triclinic AlGaNP (P1) (ε_[100] = +2.25%, uniaxial) was studied in r2SCAN, where its computed electronic band gap equals 0.00 eV. Within mBEEF, β-Ga2O3 (C2/m) ((010)-plane biaxial strain: +3%, cell clamped out of plane) is found to have a computed electronic band gap of 2.43 eV. As measured, unstrained Ga2O3 (β, C2/m) has a band gap of 4.7 eV. Within PBEsol, orthorhombic YCuHfS4 (yttrium copper hafnium sulfide) (Imma) (at the lattice parameters of ScCuHfS4) is found to have a computed electronic band gap of 0.00 eV. Na2CaZrSi2O7F2 (P21/c) was studied in HSE06, where its computed electronic band gap equals 6.74 eV. Within r2SCAN, Sr3Pd2Pt7 (R-3m) is found to have a computed electronic band gap of 0.00 eV. orthorhombic NaNpBr4 (sodium neptunium bromide) (Imma) was studied in HSE06, where its computed electronic band gap equals 3.13 eV. Within HSE06, tri-alpha-PbO2-type O6Ta2Zn is found to have a computed electronic band gap of 4.69 eV. In the lab, it shows a band gap of 4.36 eV. Within PBEsol, orthorhombic ordered MgSe0.125Te0.875 (Fmm2) ((100)-plane biaxial strain: +1.5%, cell clamped out of plane) is found to have a computed electronic band gap of 2.05 eV. SrZnSSe (R3m) was studied in B1WC, where its computed electronic band gap equals 2.71 eV. Within r2SCAN, tetragonal intermetallic Ti4RhIr3 (I4/mmm) is found to have a computed electronic band gap of 0.00 eV. orthorhombic ordered Rb0.5Na2.5As (Immm) ((010)-plane biaxial strain: +1%, cell clamped out of plane) was studied in PBEsol+D3, where its computed electronic band gap equals 0.00 eV. Within M05-2X, Na4BrCl3 (Amm2) is found to have a computed electronic band gap of 8.10 eV. KCuZrTe3 (Cmcm) was studied in HSE06 (remark: without spin-orbit coupling), where its computed electronic band gap equals 0.22 eV. tetragonal Ca2FeAgN (calcium iron silver nitride) (P4/mmm) was studied in HSE06, where its computed electronic band gap equals 0.00 eV. Within HSE03, tetragonal intermetallic Sc3Cu4 (I4/mmm) is found to have a computed electronic band gap of 0.00 eV. Cu2BeGeS4 (I-42m) was studied in HSE06, where its computed electronic band gap equals 1.53 eV. Within HSE06, Cs4Fe2S5 (P-1) is found to have a computed electronic band gap of 2.54 eV. rhombohedral intermetallic FeAu (R-3m) was studied in HSE06, where its computed electronic band gap equals 0.00 eV. Within HSE06, cubic Be4OSe3 (P-43m) is found to have a computed electronic band gap of 2.52 eV. Sc2Ge3Br6Cl6 (P-31m) was studied in r2SCAN+rVV10, where its computed electronic band gap equals 2.07 eV. The (10-10) surface of trigonal Ti6Pb2O (titanium lead oxide) (P-3m1) (20.6 Å thin film) was studied in HSE06, where its computed electronic band gap equals 0.00 eV. Within HSE06, orthorhombic CaTi2SnO6 (calcium titanium tin oxide) (Pmc21) is found to have a computed electronic band gap of 2.53 eV. Within HSE06, rhombohedral MnNiSTe (R3m) is found to have a computed electronic band gap of 0.00 eV. Within MS1, monoclinic CsAgAu2Se2 (cesium silver gold selenide) (C2/m) (+0.8% (001) biaxial strain) is found to have a computed electronic band gap of 1.98 eV. rhombohedral Rb2TlScF6 (rubidium thallium scandium fluoride) (R-3) was studied in HSE06, where its computed electronic band gap equals 6.22 eV. cubic Zn2Sn3O8 (zinc tin oxide) (P4332) was studied in HSE06, where its computed electronic band gap equals 3.58 eV. tetragonal Ag2GeHgS4 (I-4) was studied in LDA, where its computed electronic band gap equals 0.32 eV. Within HSE06, Mn5Fe2Ni3 (P4/mmm) is found to have a computed electronic band gap of 0.00 eV. monoclinic ordered K0.5Na1.5NpS3 (C2/m) was studied in HSE06, where its computed electronic band gap equals 2.22 eV. Within HSE06, cubic GeO20Sb12 (I23) is found to have a computed electronic band gap of 3.32 eV. Within M06-SX, monoclinic intermetallic Ta3W (P2/m) is found to have a computed electronic band gap of 0.00 eV. monoclinic LiSrPuO5 (lithium strontium plutonium oxide) (C2/c) was studied in HSE06, where its computed electronic band gap equals 3.15 eV.